First-principles data

1. Au-Cd compound Au3Cd (space group I4/mmm, No. 139): r2SCAN theoretical density 16.19 g/cm³, decomposition energy ΔEd (compound minus competing phases) -6 meV/atom, cohesive energy 2.99 eV atom⁻¹, DOS at EF 0.27 per eV per atom
2. SiSn (space group P6_3mc, No. 186): r2SCAN a-axis lattice constant 4.238 Å, c lattice constant 6.989 Å, theoretical density 4.484 g/cm³, nearest-neighbor distance averaged over all atoms 2.600 Å, shortest Si–X distance (X in the first shell) 2.600 Å, longest Si bond length in the first coordination shell 2.614 Å
3. La-Cu-Cd compound La2Cu2Cd (space group P4/mbm, No. 127): r2SCAN mean atomic volume 24.1 Å^3/atom
4. SrCu2GeSe4 (space group Ama2): r²SCAN+rVV10 E_f -0.81 eV atom⁻¹
5. titanium iron phosphide TiFeP (space group Pnma, No. 62): r2SCAN theoretical density 6.12 g/cm³, cohesive energy 5.22 eV atom⁻¹
6. BeB2S4 (space group I-4, No. 82): r2SCAN E_f -0.67 eV atom⁻¹
7. cesium yttrium cadmium selenide CsYCdSe3 (space group Cmcm, No. 63): r2SCAN net spin moment 0.00 μB/atom
8. rock-salt PbPo: HSE06 calculated Eg 0.65 eV
9. Fe-Co compound Fe3Co (space group R-3m, No. 166): r2SCAN theoretical density 8.18 g/cm³, decomposition energy ΔEd (compound minus competing phases) 7 meV/atom, cohesive energy 4.81 eV atom⁻¹, DOS at EF 0.36 per eV per atom
10. benitoite (BaTiSi3O9), -1% biaxial strain in the (10-10) plane: r2SCAN ΔE vs. the undeformed cell 2.150 meV/atom, ⟨σ∥⟩ (tension positive) -2.391 GPa
11. hexagonal close-packed Sr: PBEsol a-axis lattice constant 4.179 Å, c lattice constant 6.921 Å, theoretical density 2.779 g/cm³, nearest-neighbor distance averaged over all atoms 4.179 Å; vs measured: a = 4.32, c = 7.06 Å (β (hcp), high-temperature phase), density 2.55 g/cm³ (hcp, 521 K, X-ray)
12. gamma-TiAl (space group P4/mmm), -1.5% biaxial strain in the (001) plane: PET-MAD-S 1.6 (machine-learned potential) minimum optical phonon frequency ω_min at the Γ point (imaginary modes negative) 290.1 1/cm